crystal	symmetry	method	net magnetic moment per f.u. [μB]
ScHf$_{2}$Fe$_{6}$	I4$_{1}$/amd, #141	DFT-r2SCAN	10.65
AuICl	C2/c, #15	DFT-r2SCAN	0.00
SbAsTeSe2	R3m	r2SCAN+rVV10	0.00
Na$_{2}$B$_{4}$O$_{6}$(C$_{2}$O$_{4}$)	Pm, #6	DFT-r2SCAN	0.00